Computed values

PaInTl$_{2}$Cl$_{8}$ [P2/m, #10] / r2SCAN with spin–orbit coupling / valence spin splitting: 0.00 meV / valence spin splitting coefficient α: 0.00 eV Å / conduction spin splitting: 0.00 meV / conduction spin splitting coefficient α: 0.00 eV Å
AlCs$_{2}$HF$_{4}$ [P4/mmm, #123] / r2SCAN with spin–orbit coupling / valence spin splitting: 0.00 meV / valence spin splitting coefficient α: 0.00 eV Å / conduction spin splitting: 0.00 meV / conduction spin splitting coefficient α: 0.00 eV Å